Q: What does r2SCAN give for trigonal RbLa3Hf4Ta2Te2O24 in P-3?
A: The net moment per formula unit is 0.00 μB.

Q: What does r2SCAN give for rhombohedral TiSn(BO3)2 in R-3?
A: The net moment per formula unit is 0.00 μB.

Task: estimate the r2SCAN result for monoclinic NiPdGe2 in P21/m.
Answer: net moment per formula unit 0.00 μB

Task: estimate the r2SCAN result for orthorhombic LaRh2B2 in Fddd.
Answer: net moment per formula unit 0.00 μB

Q: What does r²SCAN+rVV10 give for tetragonal TlAgCdSe2 in I-4m2?
A: The net moment per formula unit is 0.00 μB.

Q: What does PBEsol give for tetragonal MnFeAu8Zn6 in I4/mmm (remark: another spin order may be lower)?
A: The net moment per formula unit is 6.49 μB.

Task: estimate the PBE result for Sr3HfMoO7 in I4mm (remark: doubtful; another spin order may be lower).
Answer: net moment per formula unit 0.73 μB

Task: estimate the N12 result for YCrPd6 in P4/mmm (remark: not the ground state).
Answer: net moment per formula unit 2.76 μB

Task: estimate the r²SCAN+rVV10 result for tetragonal PdBi2.
Answer: net moment per formula unit 0.00 μB

Q: What does SOGGA11 give for orthorhombic HMnOCl in Cmc21?
A: The net moment per formula unit is 0.00 μB.

Task: estimate the r2SCAN result for Ni3Cu in Pmmn.
Answer: net moment per formula unit 1.88 μB

Q: What does HSEsol give for rhombohedral InMnBr3 in R3m (remark: not the ground state)?
A: The net moment per formula unit is 5.0 μB.